Simulation summary

Calculations on TiMo in Pm-3m with DFT (r2SCAN) yield a volume of the conventional unit cell (2 atoms) of 31.38 Å³.
With PBE+U, we obtain for Gd<sub>3</sub>Ru<sub>8</sub>C<sub>6</sub> in Fmmm a volume of the conventional unit cell (68 atoms) of 888.8 Å³.
Calculations on Pt3Ir in P-6m2 with DFT (PBEsol) yield a volume of the conventional unit cell of 59.52 Å³ and a number of formula units Z of 1.
With MACE-MPA-0 (machine-learned potential), we obtain for TiPdGe in P-62m a volume of the conventional unit cell (Z = 3) of 141.9 Å³.
Calculations on ZrNiB<sub>2</sub> in Cmcm with DFT (r2SCAN) yield a volume of the conventional unit cell of 164.8 Å³ and a number of atoms in the cell of 16.
With DFT (PBEsol), we obtain for Ta<sub>4</sub>CP<sub>2</sub>N in P-3m1 a volume of the conventional unit cell of 104.9 Å³, a number of atoms in the cell of 8 and a volume per atom of 13.12 Å³.
With r²SCAN+D3(BJ), we obtain for Lu<sub>3</sub>ScC<sub>2</sub>F<sub>4</sub> in Cm a volume of the conventional unit cell (20 atoms) of 285.3 Å³.
With DFT (PBE), we obtain for SrBiFeMnO<sub>6</sub> in R3 a volume of the conventional unit cell (hexagonal axes, 30 atoms) of 361.9 Å³.
Calculations on NiAs-type TiSe with r²SCAN+rVV10 yield a volume of the conventional unit cell of 68.09 Å³, a number of atoms in the cell of 4 and a volume per atom of 17.02 Å³.
Calculations on Ca<sub>3</sub>Fe<sub>2</sub>O<sub>4</sub>Cl<sub>2</sub> in I4/mmm with DFT (PBEsol) yield a volume of the conventional unit cell of 304.5 Å³, a number of atoms in the cell of 22 and a volume per atom of 13.84 Å³.
Calculations on Ga<sub>3</sub>Zn in Pm-3m with SevenNet-l3i5 (machine-learned potential) yield a volume of the conventional unit cell (4 atoms) of 72.20 Å³ and a volume per atom of 18.05 Å³.
Calculations on LiCrGe2O6 in P21/c with DFT (r2SCAN) yield a volume of the conventional unit cell of 433.2 Å³ and a number of formula units Z of 4.